With the study of adsorption in HSE06 (starting from r2SCAN's structures), we obtain for the (0001) surface of InGeSe in R-3m an energy of oxygen adsorption with the Heyd–Scuseria–Ernzerhof (HSE06) functional of 2.87 eV, an energy of sulfur adsorption with the Heyd–Scuseria–Ernzerhof (HSE06) functional of 1.93 eV and an E$_{ads}$(O) − E$_{ads}$(S) (HSE06) of 0.93 eV.